First-principles data

Calculations on ScCl3 (Pmmn) with optPBE-vdW yield a unit cell volume of 208.6 Å³, a number of atoms in the cell of 8 and a volume per atom of 26.08 Å³.

Calculations on cubic aluminium fluoride with PET-MAD-S 1.6 (machine-learned potential) yield a unit-cell volume of 46.62 Å³ and a number of formula units Z of 1.

Calculations on Pt6FeMn (Fm-3m) with PET-OMat-S (machine-learned potential) yield a conventional cell volume of 480.8 Å³ and a number of atoms in the cell of 32.

With r2SCAN+U, we obtain for Ni3CuO4 (Cmmm) a conventional cell volume of 148.5 Å³ and a number of atoms in the cell of 16.

With PBEsol, we obtain for Ti2Mg4SiGeN8 (Pm) a unit cell volume of 188.2 Å³, a number of atoms in the cell of 16 and a volume per atom of 11.76 Å³.

With r²SCAN, we obtain for ZnAg2SiS2Te2 (Fmm2) a cell volume V of 806.3 Å³ and a number of atoms in the cell of 32.

Calculations on ordered InAs0.4P0.6 (R3m) with PBEsol yield a volume of the unit cell (hexagonal axes) of 794.5 Å³ and a number of atoms in the cell of 30.

Calculations on Zr3W3C5 (Cm) with rev-vdW-DF2 yield a unit cell volume (Z = 2) of 275.2 Å³ and a volume per atom of 12.51 Å³.

Calculations on Mg3HgS4 (R3m) with GAM yield a unit cell volume (hexagonal axes) of 578.6 Å³ and a number of formula units Z of 3.

Calculations on SnIn2MgN4 (Pmm2) with PET-OMAD-S (machine-learned potential) yield a unit-cell volume (8 atoms) of 112.7 Å³.

With PET-OMat-S (machine-learned potential), we obtain for PdMgBN (P4/nmm) a unit cell volume of 98.50 Å³ and a number of formula units Z of 2.

Calculations on MoNbCSi (P3m1) with PBEsol yield a unit cell volume of 51.73 Å³ and a number of atoms in the cell of 4.

Calculations on germania (C2/m) with rigid-ion Morse (force field) yield a volume of the unit cell of 178.2 Å³ and a number of atoms in the cell of 18.

Calculations on YNbSe4 (C2/c) with PBEsol yield a unit-cell volume (24 atoms) of 572.9 Å³.

With HSE06, we obtain for Zn3BeTe3S (R3m) a unit cell volume (hexagonal axes, Z = 3) of 596.0 Å³.

With PBEsol, we obtain for MoSi2C3 (P3m1) a unit cell volume (12 atoms) of 133.9 Å³ and a volume per atom of 11.16 Å³.